We ran r2SCAN+rVV10 on PdH2S4O14 (P21/c) (remark: without LO-TO splitting) and found that its highest phonon wavenumber at q = 0 (without LO–TO splitting) is 2958 1/cm.

We ran r2SCAN on triclinic Hf2Ti4TaNb2 (P-1) and found that its absolute value of the nuclear quadrupole coupling constant of tantalum is 872 MHz, its highest-frequency Ta NQR line is 167 MHz, its Vzz at the Nb nucleus is -5.20 ×10²¹ V/m², its asymmetry parameter η of the Nb EFG tensor is 0.61, its absolute value of the nuclear quadrupole coupling constant of niobium is 40.3 MHz and its highest-frequency Nb NQR line is 6.50 MHz.

We ran PBEsol on tetragonal WCrO6 (P4/nmm) (using the WMoO6 cell parameters) and found that its DOS near EF (about ±0.4 eV) is 0.177 states/eV per atom.

When monoclinic Zr3NiSi3 (C2/m) is calculated with r2SCAN, the ρλ figure of merit along the worst transport axis is 28.0 ×10⁻¹⁶ Ω m².

We ran HSE06 on Si-site Zr paired with an O monovacancy in alpha-quartz silicon(IV) oxide (P3221) and found that its E_bind (EF = Ev + Eg/2, energy cost of separating the pair) is 0.06 eV, its E_bind (n-type limit, EF = Ec, energy cost of separating the pair) is 0.76 eV and its E_bind (neutral pair from neutral constituents, energy cost of separating the pair) is 0.06 eV.

When Y2Be2FeSi2O10 (P21/c) is calculated with r2SCAN+U, the max. atomic-sphere spin moment ms is 3.40 μB, the splitting between spin-up and spin-down bands averaged over the top 1 eV of filled states is 0.007 eV, the avg. spin splitting (CBM to CBM + 1 eV) is 0.012 eV and the min E(other magnetic orders) − min E(altermagnetic orders) is -0.2 meV per magnetic atom.

When monoclinic Rb6Co2O7 (P21/c) is calculated with a test of r2SCAN's magnetic order (no splitting calculated), the mean altermagnetic spin-splitting energy calculated with the HSE06 hybrid functional is 0.000 eV.

When cubic Cs2LiSbCl6 (Fm-3m) is calculated with r2SCAN+rVV10, the energy above the hull (EAH) is 0.0 meV atom⁻¹, the cohesive energy per atom is 3.25 eV atom⁻¹, the volumetric mass density is 3.57 g/cm³ and the energy of formation including the spin-orbit interaction is -1.860 eV atom⁻¹.

When CaLu2O4 (Pnma) is calculated with r2SCAN, the dω/dP of the highest-frequency phonon is 3.9 cm-1/GPa, the −∂ln ν/∂ln V for the topmost phonon mode is 0.72, the minimum Grüneisen coefficient of vibrational modes with wavenumbers of at least 50 cm-1 is -0.5 and the modulus of volume elasticity is 122 GPa.

When tetragonal double perovskite Sr2CdWO6 (I4/m) is calculated with r2SCAN, the electron eff. mass (ab plane) is 3.9 mₑ and the electron effective mass me* along the c direction is 2.5 mₑ.

When a (10-10) slab of hexagonal ZnTe (zinc telluride) (P63mc) (d_slab = 3.7 Å) is calculated with PBEsol, the calculated energy gap is 1.96 eV. In experiments on bulk ZnTe (cubic, F-43m), the band gap is 2.25 eV (300 K).

We ran r2SCAN on CuAuZn3 (P21/m) and found that its L* value is 85, its CIELAB a* is 0.00, its CIELAB b* (+ yellow, − blue) is -1 and its C* is 1.